{"compound": "zirconium silicide Zr3Si", "space_group": "Pmmn", "method": "vdW-DF2", "volume of the unit cell (8 atoms) [Å³]": 170.4, "volume per atom [Å³]": 21.30}
{"compound": "La3Cu2", "space_group": "R-3", "method": "DFT-r2SCAN", "volume of the unit cell (hexagonal axes, Z = 9) [Å³]": 1232}
{"compound": "LaAuSi", "space_group": "I-4m2", "method": "MACE-MPA-0 (machine-learned potential)", "volume of the unit cell [Å³]": 283.3, "number of formula units Z": 4}
{"compound": "La4Co3PdGe4N4", "space_group": "I-42m", "method": "DFT-PBEsol", "volume of the unit cell [Å³]": 508.6, "number of formula units Z": 2}
{"compound": "LiTi3O6", "space_group": "C2/c", "method": "DFT-r2SCAN", "volume of the unit cell [Å³]": 422.8, "number of formula units Z": 4}
{"compound": "Fe3Co2Pt intermetallic", "space_group": "Cmmm", "method": "DFT-PBEsol", "volume of the unit cell [Å³]": 140.2, "number of formula units Z": 2, "volume per atom [Å³]": 11.68}
{"compound": "niobium nitride NbN", "space_group": "P-6m2", "method": "DFT-r2SCAN", "volume of the unit cell [Å³]": 86.32, "number of formula units Z": 4, "volume per atom [Å³]": 10.79}
{"compound": "GeBiSbS4", "space_group": "I-4m2", "method": "MACE-MPA-0 (machine-learned potential)", "volume of the unit cell [Å³]": 342.5, "number of formula units Z": 2}
{"compound": "Hg3STe2", "space_group": "Cmc2_1", "method": "r2SCAN+D3(BJ)", "volume of the unit cell [Å³]": 755.4, "number of formula units Z": 4}
{"compound": "cobalt cadmium nitride Co3CdN", "space_group": "Pm-3m", "method": "SevenNet-0 (machine-learned potential)", "volume of the unit cell [Å³]": 57.03, "number of atoms in the cell": 5, "volume per atom [Å³]": 11.41}
{"compound": "SnCSi", "space_group": "Imm2", "method": "DFT-PBEsol", "volume of the unit cell [Å³]": 203.4, "number of formula units Z": 4}
{"compound": "PbGeSi8", "space_group": "Cm", "method": "MACE-MPA-0 (machine-learned potential)", "volume of the unit cell (20 atoms) [Å³]": 449.7, "volume per atom [Å³]": 22.49}